Computed values

[r2SCAN+rVV10] Cl₅HgRb₂Tl in Cmcm: average QTAIM charge of Rb = 0.86 e, average QTAIM charge of Tl = 0.69 e, average QTAIM charge of Hg = 0.94 e, average QTAIM charge of Cl = -0.67 e